First-principles data

At the r2SCAN+rVV10 level, Cu6 In1 Mg1 (space group P-6m2) shows a cell volume V of 106.2 Å³ and a number of formula units Z of 1.